Computed values

Compound & Theory & Remark & Result \\
\hline
69.2HfO$_{2}$-20.9TiO$_{2}$-9.9Al$_{2}$O$_{3}$ glass (mol%) & r2SCAN with HSE06's shift & a learned potential made the glass & calculated Tauc optical gap 4.376 eV; refractive index at 633 nm 2.100 \\
47.7HfO$_{2}$-36ZrO$_{2}$-10.5La$_{2}$O$_{3}$-5.8Sc$_{2}$O$_{3}$ glass (mol%) & r2SCAN with HSE06's shift & a learned potential made the glass & calculated Tauc optical gap 5.26 eV; refractive index at 633 nm 2.125 \\
Si$_{28}$Te$_{72}$ glass & r2SCAN with HSE06's shift & a learned potential made the glass; this method failed a lab check: Tauc gap, between like materials & calculated Tauc optical gap 1.26 eV \\
60SnO$_{2}$-17.6Ga$_{2}$O$_{3}$-22.4HfO$_{2}$ glass (mol%) & r2SCAN with HSE06's shift & a learned potential made the glass & calculated Tauc optical gap 3.023 eV; refractive index at 633 nm 2.016 \\
Ge$_{25}$In$_{14}$Se$_{32}$Te$_{29}$ glass & r2SCAN with HSE06's shift & a learned potential made the glass; this method failed a lab check: Tauc gap, between like materials & calculated Tauc optical gap 0.870 eV \\
As$_{46}$Se$_{19}$Te$_{19}$S$_{16}$ glass & r2SCAN with HSE06's shift & a learned potential made the glass; this method failed a lab check: Tauc gap, between like materials & calculated Tauc optical gap 1.294 eV \\
68.8HfO$_{2}$-25Al$_{2}$O$_{3}$-6.2ZrO$_{2}$ glass (mol%) & r2SCAN with HSE06's shift & a learned potential made the glass & calculated Tauc optical gap 5.582 eV; refractive index at 633 nm 1.958 \\
72SnO$_{2}$-20.4WO$_{3}$-7.5Ga$_{2}$O$_{3}$ glass (mol%) & r2SCAN with HSE06's shift & a learned potential made the glass & calculated Tauc optical gap 3.217 eV; refractive index at 633 nm 2.038 \\
Si$_{29}$Ga$_{22}$Ge$_{17}$Te$_{32}$ glass & r2SCAN with HSE06's shift & a learned potential made the glass; this method failed a lab check: Tauc gap, between like materials & calculated Tauc optical gap 0.733 eV \\
amorphous Hf54Ti33La13 oxide & r2SCAN with HSE06's shift & a learned potential made the glass & calculated Tauc optical gap 4.414 eV; refractive index at 633 nm 2.177 \\
Si$_{0.5}$Al$_{0.37}$Ca$_{0.13}$O$_{1.444}$N$_{0.16}$ glass & r2SCAN with HSE06's shift & a learned potential made the glass & calculated Tauc optical gap 6.139 eV; refractive index at 633 nm 1.645 \\
90.1HfO$_{2}$-4.9La$_{2}$O$_{3}$-4.9Sc$_{2}$O$_{3}$ glass (mol%) & r2SCAN with HSE06's shift & a learned potential made the glass & calculated Tauc optical gap 5.433 eV; refractive index at 633 nm 2.104 \\